## Rb₂CrO₃ [C2/c, No. 15]
r2SCAN+U results
magnetisation: 0.23 T

## InAlSe₃ [Cmc2₁, No. 36], ε_biax = +3% in the (010) plane
r2SCAN+D3(BJ) results
theoretical smallest direct gap: 1.267 eV

## Cs₂Mo₃O₁₀ [C2/c, No. 15], neutral O vacancy (V_{O})
DFT (r2SCAN) results
change of the net moment by a vacancy: 0.00 μB

## Nb6RhPd [Pm-3], (100) surface
the study of adsorption in HSE06+D4 (starting from r2SCAN's structures) results
adsorption energy of CO by HSE06+D4: -3.314 eV

## Zr₆Ru₇Al₁₆ (111) surface [Fm3̄m, No. 225], outermost layer 3 Zr, subsurface 3 Al
DFT (r2SCAN) results
work function: 3.64 eV

## Ag4CuCd7In4Se15I [P1], (-111) surface
DFT (r2SCAN) results
surface energy: 0.37 J/m²

## YOF (yttrium oxyfluoride) [P2₁/c, No. 14], O vacancy (V_{O})
hybrid DFT (HSE06) results
remark: further charges may be stable
transition level above valence band (+2/+1): 3.40 eV
transition level below conduction band (+2/+1): 3.26 eV
transition level above valence band (+1/0): 4.41 eV
transition level below conduction band (+1/0): 2.25 eV
transition level above valence band (0/-1): 6.23 eV
transition level below conduction band (0/-1): 0.43 eV

## Hf₄N₃ [R3m, No. 160], Ti-for-Hf substitution (Ti_{Hf}) (site 2 of 4), sublattice concentration 1/16
DFT-PBEsol results
lattice constant a: 3.154 Å
lattice constant c: 31.31 Å
mean distance from the doped site to its 3 nearest neighbours: 2.086 Å
change in volume per atom: -1.020 %

## BaSrPdSi [R3m, No. 160]
r2SCAN+rVV10 results
nearest neighbours (Pd–Si): 2.51 Å
nearest neighbours (Sr–Pd): 3.20 Å
nearest neighbours (Ba–Si): 3.32 Å

## La₃Mg₃Zn₈ [Immm, No. 71]
DFT (r2SCAN) results
remark: metallic, and in good metals electrons carry most of the heat
bulk over shear modulus: 1.96
longitudinal sound speed: 4.21 km/s
transverse sound speed: 2.32 km/s
mean sound speed: 2.59 km/s
Debye temperature: 279 K
minimum lattice thermal conductivity: 0.65 W/(m K)

## Mg3RhPt2 [P4/mmm]
DFT (r2SCAN) results
resistivity times mean free path along worst axis: 19.1 ×10⁻¹⁶ Ω m²

## Ti₃Co₃RuAl [C222₁, No. 20], shear strain of +6.75% between the [100] and [010] directions
DFT-PBEsol results
net moment: 0.19 μB per atom

## BeZnPbTe₃ [Cc, No. 9]
DFT-PBEsol results
volume: 29.1 Å³ per atom

## CoAsS(100) deposited on MoSe₂(0001), coincidence cell 2
r2SCAN+rVV10 results
work of separation: 0.383 J/m²
shortest distance across: 3.33 Å
interface dipole: 0.0305 eV

## Hf₂Rh₂In [P4/mbm, No. 127]
DFT (r2SCAN) results
plasma frequency: 3.91 eV
rms Fermi velocity: 4.46 ×10⁵ m/s
resistivity times mean free path: 15.3 ×10⁻¹⁶ Ω m²
lowest plasma frequency: 3.85 eV
highest plasma frequency: 4.02 eV
resistivity times mean free path along best axis: 14.9 ×10⁻¹⁶ Ω m²

## CaY₃Mn₄O₁₂ [Pm, No. 6]
r2SCAN+U results
elastic constant (C46): 4.1 GPa

## InMoO₄F [C2/m, No. 12]
PET-OMAD-S (machine-learned potential) results
lowest optical phonon at the zone centre (negative if imaginary): 18.92 cm⁻¹

## Sr₂Pd₄Bi₃ [Cmce, No. 64]
DFT (r2SCAN) results
volume: 23.8 Å³ per atom

## CsKPo [P4/nmm, No. 129]
r2SCAN+rVV10 shifted to the HSE06 gap results
refractive index at 589 nm (across c): 2.27
refractive index at 589 nm (along c): 2.32

## SrCd₂Bi₂ [P3̄m1, No. 164]
BEEF-vdW results
lowest optical phonon at the zone centre (negative if imaginary): 32.68 cm⁻¹

## TaVFe2 [P4/mmm]
DFT (r2SCAN) results
bulk modulus: 144 GPa

## MnTe [F-43m], at 300 K
r2SCAN+rVV10 results
frequency below which heat is carried in 100 nm grains (50%): 39 cm-1
frequency below which heat is carried in 100 nm grains (90%): 84 cm-1

## Y₈C₃OSe₄ [R3̄m, No. 166]
DFT (r2SCAN) results
wavelength (dip in reflectance): 400 nm
reflectance (dip in reflectance): 22 %

## olivine magnesium orthogermanate, N-for-O substitution (N_{O}), Wyckoff position 4c at (0.41, 0.25, 0.29), growth conditions giving the defect its lowest formation energy
r2SCAN with HSE06 band edges results
formation energy with Fermi level in mid gap: 3.44 eV

## V3Si on Si(110), with segregated As
DFT (r2SCAN) results
interface energy: 0.69 J/m²

## Sc₄PdNi₂Cu [R3̄m, No. 166]
rev-vdW-DF2 results
density of states within about 0.2 eV of the Fermi level: 0.682 states/eV per atom

## SrMgIn₆ [P4/mmm, No. 123]
DFT (r2SCAN) results
field gradient Vzz (Sr): 2.74 ×10²¹ V/m²
field gradient's asymmetry (Sr): 0.00
quadrupole coupling size (Sr): 20.2 MHz
highest NQR line (Sr): 3.37 MHz
field gradient Vzz (Mg): -0.77 ×10²¹ V/m²
field gradient's asymmetry (Mg): 0.00

## TiMo3S4Te4 [P3m1], -0.5% uniaxial strain along [11-20]
OFR2 results
density of states within about 0.4 eV of the Fermi level: 0.345 states/eV per atom

## Sc₆Ir₃Cu₂Ag [Immm, No. 71]
hybrid DFT (HSE06) results
energy of formation: -0.78 eV per atom

## SiS (silicon monosulfide) [Cmc2₁, No. 36], ε_biax = +2% in the (010) plane
PBEsol+D3(BJ) results
remark: doubtful: the cell's symmetry or starting geometry may have kept it from a lower structure
theoretical band gap: 0.00 eV

## hexagonal YPdAl
DFT (r2SCAN) results
energy of formation: -0.92 eV per atom

## Ga₃O₃N [Ima2, No. 46]
DFT (r2SCAN) results
density: 6.24 g/cm³
energy above competing phases: 66 meV/atom
cohesive energy: 4.69 eV/atom